When Y₂PtGe₆ (#38) is calculated with r2SCAN meta-GGA, the mean Bader charge on yttrium atoms is 1.69 e, the mean Bader charge on platinum atoms is -1.42 e and the mean Bader charge on germanium atoms is -0.33 e. When TaTi₂Se₆ (#12) ((001) plane strained biaxially by -3.6%) is calculated with r2SCAN+D3(BJ), the maximum first-shell Ti–neighbour separation r_max is 2.590 Å and the (001) out-of-plane strain is 4.971 %. When K6InSb3 (P1) is calculated with r2SCAN+rVV10, the mean Bader charge on potassium atoms is 0.74 e, the mean Bader charge on indium atoms is 0.22 e and the mean Bader charge on antimony atoms is -1.55 e. We ran r2SCAN meta-GGA on Zn₃B₇O₁₃Cl (#161) and found that its frequency of the strongest Raman-active phonon is 171 cm-1, its percentage of the total Raman spectral area in the strongest line is 25, its Raman efficiency of the strongest peak is 17 ×10⁻⁹ per cm per sr, its total Raman scattering efficiency is 68 ×10⁻⁹ per cm per sr and its mean ε_∞ is 3.09. When Y₄FeSn (#2) is calculated with r2SCAN meta-GGA, the mean Bader atomic volume of yttrium is 21.7 Å^3, the mean Bader atomic volume of iron is 30.5 Å^3 and the mean Bader atomic volume of tin is 47.6 Å^3. When a (0001) thin film of Ir₂In₃ (ca. 11 Å thick, outermost indium exchanged for cadmium) is calculated with DFT (PBEsol), the DOS near E_F (about ±0.2 eV) is 0.453 states/eV per atom. We ran r2SCAN meta-GGA on the (0001) Fe₅Si surface (#164) (terminated by a half-occupied layer of Si, with Fe beneath) and found that its mean of the two principal surface stresses (tension positive) is 1.4 N/m. When amorphous In57Ga33Si10 oxide is calculated with r2SCAN+rVV10 (remark: a learned potential made the glass), the density d is 5.92 g/cc. We ran r2SCAN meta-GGA on Hf3Zn3N (Fd-3m) (at 600 K) and found that its frequency below which phonons contribute 50% of κ_L is 49 cm-1 and its frequency below which phonons contribute 90% of κ_L is 139 cm-1. We ran r2SCAN meta-GGA on a neutral Nb vacancy in HfTa₂NbC₄ (#25) (32-atom supercell, elemental reference states) (remark: doubtful) and found that its E_f is 4.68 eV. When the (0001) Zr₅AlPb₃ surface (#193) (Zr₃Pb₃-terminated, with Zr₂Al beneath) is calculated with r2SCAN meta-GGA, the electron work function is 3.99 eV. We ran r2SCAN meta-GGA on MnTa₄C₂S₄ (#10) and found that its magnetic moment per atom is 0.00 Bohr magnetons per atom. We ran r2SCAN meta-GGA on Hf₂In₂C (#166) and found that its formation energy per atom is -0.65 eV/atom. We ran HSE06 hybrid DFT on C₁₂H₈CoCuN₈O₄ (#15) and found that its computed energy band gap is 2.98 eV. When mobile electrons in K₂LiAlH₆ (#166) is calculated with HSE06+SOC, the (PF/τ)_max (300 K) is 2.8 ×10¹⁰ W/(m K² s), the (PF/τ)_max (600 K) is 7.7 ×10¹⁰ W/(m K² s) and the (PF/τ)_max (900 K) is 14 ×10¹⁰ W/(m K² s). We ran r2SCAN meta-GGA on Ba₂AgZn₆Al (#12) and found that its width of the photon-energy range with hyperbolic dispersion is 0.00 eV and its average interband dielectric loss factor ε″ over the 800–2500 nm band is 47. When Sr₃AlO₄F (#140) is calculated with r2SCAN meta-GGA, the 3p-projected electron count per Al site in the occupied bands is 0.7, the band center ε_3p − E_VBM of occupied Al states is -2.58 eV, the 2p-projected electron count per O site in the occupied bands is 5.3, the band center ε_2p − E_VBM of occupied O states is -1.60 eV, the 2p-projected electron count per F site in the occupied bands is 5.7 and the band center ε_2p − E_VBM of occupied F states is -4.65 eV. We ran r2SCAN+rVV10 on KSr₂PuCl₈ (#10) and found that its ΔE to next VB (same spin) is 0.04 eV and its separation of the valence-band edges of the two spin channels is 1.87 eV. When CeTeSe (#71) is calculated with r2SCAN+rVV10, the mean Bader charge on cerium atoms is 1.76 e, the mean Bader charge on tellurium atoms is -0.64 e and the mean Bader charge on selenium atoms is -1.13 e. We ran DD-r2SCANH on CsRbBi₂O₅ (#1) and found that its computed energy band gap is 2.88 eV. We ran r2SCAN+rVV10 on C₁₃H₁₂N₂O₄ (#4) and found that its m_e* along a is 1.9 m₀ and its conduction-band effective mass along b is 20 m₀. When GeAs₄S₈ (#216) is calculated with r2SCAN meta-GGA, the E(VB) − E(VB−1) is 0.00 eV. We ran r2SCAN+rVV10 on Cs₂PtI₂Cl₄ (#139) and found that its magnitude of e²qQ/h at the I site is 1931 MHz, its highest ν_NQR(I) is 579 MHz, its electric field gradient (EFG) V_zz at chlorine nuclei is 21.8 ×10²¹ V/m², its quadrupole asymmetry parameter for chlorine is 0.00, its magnitude of e²qQ/h at the Cl site is 43.0 MHz and its highest ν_NQR(Cl) is 21.5 MHz. When Pb₄Sn₃S₇ (#44) (under uniaxial strain of -1.5% in the [100] direction) is calculated with r2SCAN meta-GGA, the a is 4.113 Å, the lattice parameter b is 5.914 Å, the c-axis lattice parameter is 29.51 Å, the ρ_calc is 6.521 g/cc, the average nearest-neighbour interatomic distance is 2.917 Å and the shortest Pb nearest-neighbour distance is 2.943 Å.